Compound; Symmetry; Theory; Result
wurtzite ZnO; P63mc; r2SCAN; "cell volume V 47.09 Å³; number of formula units Z 2"
cubic MoAlNb2; #225; r2SCAN; "cell volume V 268.3 Å³; number of formula units Z 4"
monoclinic MoSTe; #8; r2SCAN+D3(BJ); "cell volume V 396.0 Å³; number of atoms in the cell 18"
rhombohedral GaIn3Ca2B4O14; #146; r2SCAN; "cell volume V (hexagonal axes) 1107 Å³; number of formula units Z 3"
tetragonal RhCoTa10; #139; r2SCAN; "cell volume V 407.9 Å³; number of formula units Z 2; volume per atom 17.00 Å³"
monoclinic V2NbTaGeSi; #6; PBEsol; "cell volume V 175.6 Å³; number of formula units Z 2; volume per atom 14.64 Å³"
ZrSi7C8; P3m1; MACE-MPA-0 (machine-learned potential); "cell volume V 179.4 Å³; number of atoms in the cell 16; volume per atom 11.21 Å³"
tetragonal silicon(IV) sulfide; #122; HSE06; cell volume V (12 atoms) 271.2 Å³
monoclinic elemental magnesium (Mg); #12; EAM (force field); "cell volume V (6 atoms) 136.5 Å³; volume per atom 22.75 Å³"
orthorhombic Na2RbP; #59; PET-MAD-S 1.6 (machine-learned potential); "cell volume V 235.2 Å³; number of formula units Z 2"
trigonal GaIn3Se3S; #156; PET-MAD-S 1.6+D3(BJ) (machine-learned potential); "cell volume V 218.2 Å³; number of formula units Z 1"
trigonal indium(II) telluride (InTe); #164; LDA; "cell volume V 131.9 Å³; number of formula units Z 2"
rhombohedral N3H12Pb3BiTe4F4; #160; optB86b-vdW; cell volume V (hexagonal axes, 81 atoms) 1395 Å³
RbLiPbF6; P312; r2SCAN; "cell volume V 157.3 Å³; number of formula units Z 1; volume per atom 17.47 Å³"
hexagonal NbFeAs2Cl2; #187; PBE+D3(BJ); "cell volume V (6 atoms) 107.5 Å³; volume per atom 17.91 Å³"
monoclinic GaCuO3; #12; r2SCAN; cell volume V (20 atoms) 206.6 Å³
tetragonal Pb7Si; #115; PBEsol; "cell volume V 304.0 Å³; number of formula units Z 1"
rhombohedral TiSHBr; #160; PET-OMat-S+D3(BJ) (machine-learned potential); "cell volume V (hexagonal axes) 181.0 Å³; number of formula units Z 3"
orthorhombic Ga4PdNiSr2; #38; r2SCAN; "cell volume V 335.2 Å³; number of formula units Z 2; volume per atom 20.95 Å³"
tetragonal In3Co2Mn; #123; MACE-MPA-0 (machine-learned potential); "cell volume V 96.74 Å³; number of atoms in the cell 6"
tetragonal VNbZr2Si2; #115; r2SCAN; "cell volume V 103.4 Å³; number of formula units Z 1"
orthorhombic oxalonitrile (C2N2); #61; rev-vdW-DF2; "cell volume V 261.5 Å³; number of atoms in the cell 16"
rhombohedral SbAl2B2As5; #160; N12; "cell volume V (hexagonal axes) 594.9 Å³; number of atoms in the cell 30"
orthorhombic Sn4CuBa; #63; r2SCAN; "cell volume V (Z = 4) 644.2 Å³; volume per atom 26.84 Å³"